Calculated properties

According to DD-RSH-CAM, Ni replacing Ba (Ni_Ba) in tetragonal barium titanate (remark: further charges may be stable; By its imaginary polar vibration the perfect crystal would distort at 0 K, and these numbers are for the undistorted form) has a transition level ε(0/-2) measured from the VBM of 3.56 eV and a transition level ε(0/-2) measured down from the CBM of 0.78 eV.
According to r2SCAN, the calcium palladium platinum germanide Ca₂PdPt₄Ge₃ (space group P4̄m2) has a V_zz at the Ca nucleus of 1.87 ×10²¹ V/m², a η of the EFG at Ca of 0.08, an absolute value of eQV_zz/h at the calcium nucleus of 1.85 MHz, a highest Ca NQR frequency of 0.396 MHz, a V_zz at the Pd nucleus of -3.60 ×10²¹ V/m² and a η of the EFG at Pd of 0.00.
According to r2SCAN, LaCo2SiC (space group Cmcm) has an orbital-resolved DOS at E_F for La 5d (eV⁻¹ per La atom) of 0.22, an orbital-resolved DOS at E_F for La 4f (eV⁻¹ per La atom) of 0.043, an orbital-resolved DOS at E_F for Co 3d (eV⁻¹ per Co atom) of 0.50, an orbital-resolved DOS at E_F for Si 3p (eV⁻¹ per Si atom) of 0.13 and an orbital-resolved DOS at E_F for C 2p (eV⁻¹ per C atom) of 0.17.
At the r2SCAN+rVV10 level, Ba₂Bi₂O₂S₃ (space group C2/m) shows an elastic stiffness constant C46 of 6.8 GPa.